DFT results

crystal  symmetry  method  highest mode slope [cm-1/GPa]  highest mode Gruneisen parameter  least Gruneisen parameter of modes from 50 cm-1  bulk modulus [GPa]
Cu1 Gd2 O4  #139  DFT (r2SCAN)  6.4  1.77  0.99  153
CrB-type ZrAl  #63  DFT (r2SCAN)  5.0  1.45  1.0  114